DFT results

When K2ZnGeBr6 in No. 146 is calculated with r²SCAN+rVV10, the average QTAIM charge of K is 0.86 e, the average QTAIM charge of Zn is 1.01 e, the average QTAIM charge of Ge is 0.98 e and the average QTAIM charge of Br is -0.62 e.

When TiPd3In2 in No. 123 is calculated with DFT-r2SCAN, the average QTAIM charge of Ti is 1.54 e, the average QTAIM charge of Pd is -0.85 e and the average QTAIM charge of In is 0.51 e.

When Ca2MgPd3As4 in No. 115 is calculated with DFT-r2SCAN, the average QTAIM charge of Ca is 1.46 e, the average QTAIM charge of Mg is 1.61 e, the average QTAIM charge of Pd is -0.56 e and the average QTAIM charge of As is -0.71 e.

When NiRhPt2 in P4/mmm is calculated with DFT-r2SCAN, the average QTAIM charge of Ni is 0.48 e, the average QTAIM charge of Rh is 0.11 e and the average QTAIM charge of Pt is -0.29 e.

When Sc3Mg2Ni2 in No. 65 is calculated with DFT-r2SCAN, the average QTAIM charge of Sc is 1.19 e, the average QTAIM charge of Mg is -0.14 e and the average QTAIM charge of Ni is -1.65 e.

We ran r²SCAN+U+rVV10 on CsZnMnCl5 in No. 15 and found that its average QTAIM charge of Cs is 0.87 e, its average QTAIM charge of Zn is 1.19 e, its average QTAIM charge of Mn is 1.47 e and its average QTAIM charge of Cl is -0.71 e.

When CsCdCrCl6 in No. 149 is calculated with r²SCAN+U+rVV10, the average QTAIM charge of Cs is 0.90 e, the average QTAIM charge of Cd is 1.23 e, the average QTAIM charge of Cr is 1.68 e and the average QTAIM charge of Cl is -0.63 e.

We ran DFT-r2SCAN on PtIrO4 in Cmmm and found that its average QTAIM charge of Pt is 1.71 e, its average QTAIM charge of Ir is 1.89 e and its average QTAIM charge of O is -0.90 e.

We ran r²SCAN+rVV10 on K3TlCe2Se6 in No. 12 and found that its average QTAIM charge of K is 0.80 e, its average QTAIM charge of Tl is 0.50 e, its average QTAIM charge of Ce is 1.86 e and its average QTAIM charge of Se is -1.10 e.

We ran r²SCAN+U+rVV10 on CuCo2Cl6 in No. 15 and found that its average QTAIM charge of Cu is 1.00 e, its average QTAIM charge of Co is 1.23 e and its average QTAIM charge of Cl is -0.58 e.

We ran DFT-r2SCAN on NiIr3Sb8 in No. 10 and found that its average QTAIM charge of Ni is -0.28 e, its average QTAIM charge of Ir is -0.89 e and its average QTAIM charge of Sb is 0.37 e.

When Rb3Y2HfS6 in No. 12 is calculated with r²SCAN+rVV10, the average QTAIM charge of Rb is 0.78 e, the average QTAIM charge of Y is 1.96 e, the average QTAIM charge of Hf is 2.18 e and the average QTAIM charge of S is -1.41 e.

When Sr3Au6Sn5 in No. 59 is calculated with DFT-r2SCAN, the average QTAIM charge of Sr is 1.42 e, the average QTAIM charge of Au is -0.86 e and the average QTAIM charge of Sn is 0.18 e.

We ran DFT-r2SCAN on TaRu2Pd in No. 123 and found that its average QTAIM charge of Ta is 1.48 e, its average QTAIM charge of Ru is -0.42 e and its average QTAIM charge of Pd is -0.65 e.

When TbCoGa in No. 62 is calculated with DFT-r2SCAN, the average QTAIM charge of Tb is 1.38 e, the average QTAIM charge of Co is -0.89 e and the average QTAIM charge of Ga is -0.49 e.

When Nb6SI9 in P-1 is calculated with r²SCAN+rVV10, the average QTAIM charge of Nb is 0.99 e, the average QTAIM charge of S is -1.38 e and the average QTAIM charge of I is -0.51 e.

We ran r²SCAN+rVV10 on At4Cl in P1 and found that its average QTAIM charge of At is 0.13 e and its average QTAIM charge of Cl is -0.52 e.

We ran DFT-r2SCAN on RbCuS4 in P212121 and found that its average QTAIM charge of Rb is 0.85 e, its average QTAIM charge of Cu is 0.51 e and its average QTAIM charge of S is -0.34 e.

We ran r²SCAN+U on Li6MnV3(PO4)6 in No. 1 and found that its average QTAIM charge of Li is 0.91 e, its average QTAIM charge of Mn is 1.62 e, its average QTAIM charge of V is 2.16 e, its average QTAIM charge of P is 3.89 e and its average QTAIM charge of O is -1.54 e.

We ran DFT-r2SCAN on La2Ni3RuGa4 in No. 115 and found that its average QTAIM charge of La is 1.53 e, its average QTAIM charge of Ni is -0.63 e, its average QTAIM charge of Ru is -0.81 e and its average QTAIM charge of Ga is -0.09 e.

When Ca5LaAg6 in Cmmm is calculated with DFT-r2SCAN, the average QTAIM charge of Ca is 1.34 e, the average QTAIM charge of La is 1.29 e and the average QTAIM charge of Ag is -1.33 e.

When Ba2V3O9 in No. 4 is calculated with r²SCAN+U, the average QTAIM charge of Ba is 1.68 e, the average QTAIM charge of V is 2.23 e and the average QTAIM charge of O is -1.12 e.

When Pd5Pt4Au in P4/mmm is calculated with DFT-r2SCAN, the average QTAIM charge of Pd is 0.13 e, the average QTAIM charge of Pt is -0.13 e and the average QTAIM charge of Au is -0.09 e.

We ran r²SCAN+rVV10 on K2BaSrBr6 in No. 14 and found that its average QTAIM charge of K is 0.86 e, its average QTAIM charge of Ba is 1.56 e, its average QTAIM charge of Sr is 1.59 e and its average QTAIM charge of Br is -0.81 e.